Computed values

r²SCAN+U run on AgBiCuF6 in C2/c finished: ΔE_hull = 95 meV per atom, mass density = 5.97 g/cm³, ΔHf (incl. SOC) = -1.904 eV per atom
r²SCAN+rVV10 run on Rh3Te8 in R-3 finished: Rh–Te nearest-neighbor distance = 2.66 Å
DFT-r2SCAN run on RbZnIn2P3 in Ama2 finished: compression modulus = 54 GPa
DFT-r2SCAN run on crystalline W3MoN4 on an a-HfSiO4 substrate, interfacial oxygen 4.5 nm⁻² (remark: a learned potential made the glass) finished: work function of the separated electrode = 5.564 eV
DFT-r2SCAN run on PON in I2_12_12_1, at 600 kelvin finished: lattice thermal conductivity = 24 W/mK, isotopically pure lattice thermal conductivity = 24 W/mK, phonon thermal conductivity for a grain size of 100 nm = 18 W/mK, lattice thermal diffusivity = 9.1 mm²/s, isochoric volumetric heat capacity = 2.70 MJ/(m³ K), anharmonic linewidth/frequency (heat-capacity-weighted, %) = 1.5
DFT-r2SCAN run on wurtz-stannite Cu2FeSiS4 finished: thermal pressure coefficient along the a axis at 300 K = 2.0 MPa/K, thermal pressure coefficient along the b axis at 300 K = 2.3 MPa/K, ∂Pc/∂T at constant strain at 300 K = 2.1 MPa/K
r²SCAN+rVV10 run on AgCuSn2Te4 in Fmm2 finished: real part ε1 of the complex permittivity for 633 nm light = 7.6, ε2 at 633 nm = 6.9
r²SCAN+rVV10 run on SrAsSe3 in P2_1/c finished: As 4s electron count per atom (filled states) = 1.5, mean energy of the filled arsenic 4s states measured from the valence band edge = -11.99 eV, As 4p electron count per atom (filled states) = 3.0, Se 4p electron count per atom (filled states) = 4.7, mean energy of the filled selenium 4p states measured from the valence band edge = -1.76 eV
HISS run on Ti2Ru4PtAl3 in Cm, Ga substituting for Al (next to 3 Al, 8 Ru and 3 Ti), 1 in 9 finished: density of states N(E) averaged over approximately EF ± 0.4 eV = 0.249 states/eV per atom
WC run on W2B3 in Cmcm finished: density of states N(E) averaged over approximately EF ± 0.4 eV = 0.389 states/eV per atom
r²SCAN+D4 run on 1T-HfSe2 finished: enthalpy of formation = -1.55 eV per atom
rev-vdW-DF2 run on HfSn4S4Se6 in P3m1, +2% biaxial strain in the (0001) plane finished: calculated energy gap = 0.52 eV
DFT-r2SCAN run on Sr4SnBi in P4/mmm finished: ħω_p (intraband, unscreened) = 2.27 eV, lowest plasmon energy ħω_pl = 0.75 eV, transparency window width above the plasmon energy = 0.55 eV, total solar absorptance of an opaque surface = 69 %, T_vis of a 10 nm film = 47 %, hyperbolic bandwidth = 0.00 eV
DFT-r2SCAN run on B4C in Cm finished: RI for light linearly polarised in the direction θ = 21° (from z), φ = 0° (from x) = 2.579, n (E ∥ b) = 2.611, RI for light linearly polarised in the direction θ = 69° (from z), φ = 180° (from x) = 2.619; vs experiment: B4C (R-3m): refractive index = 3.19 (at 18500 nm)
DFT-HSE06 run on ZnAl2GeN4 in I-42m finished: calculated Eg^dir = 4.20 eV, calculated SOC-corrected band gap = 4.19 eV
r²SCAN+rVV10 run on RbCuScSe3 in Cmcm finished: ρλ along the worst axis = 202 ×10⁻¹⁶ Ω m²
DFT-r2SCAN run on NaHoSiO4 in Pnma (remark: 4f levels left out) finished: ΔE_hull = 0.0 meV per atom, mass density = 5.13 g/cm³
DFT-r2SCAN run on Ti(PO4)F in C2/c finished: bulk modulus = 52.5 GPa
r²SCAN+D3(BJ) run on pyrophyllite dehydroxylate (Al2Si4O11), (001) plane strained biaxially by +0.75% finished: lowest ω_opt(Γ) (< 0 if imaginary) = 93.45 cm-1
HSE06 with spin–orbit coupling run on LaGaTiO5 in C2/c, hole-type charge carriers finished: Seebeck coefficient S at T = 600 K and doping concentration 1e+18 cm⁻³ = 781 uV/K, Seebeck coefficient S at T = 600 K and doping concentration 1e+19 cm⁻³ = 583 uV/K, Seebeck coefficient S at T = 600 K and doping concentration 1e+20 cm⁻³ = 385 uV/K, Seebeck coefficient S at T = 600 K and doping concentration 1e+21 cm⁻³ = 194 uV/K
DFT-HSE06 run on BiReO4 in Cmcm finished: calculated energy gap = 0.00 eV
RS-DDH run on In4Al3N7 in R3m finished: calculated direct band gap = 1.595 eV
DFT-HSE06 run on CrBiTe2 in R-3m finished: calculated energy gap = 0.00 eV
r²SCAN+rVV10 with HSE06 band edges run on palmierite-type Sr3V2O8 (01-12) on an orthorhombic BaZnF4 (110) substrate finished: valence-band offset (Sr3V2O8 minus BaZnF4) = 1.50 eV, conduction-band offset (Sr3V2O8 minus BaZnF4) = -0.438 eV